1. ZnGaAlS4 (I-4), at 2 GPa: DFT-r2SCAN relative volume change -3.565 %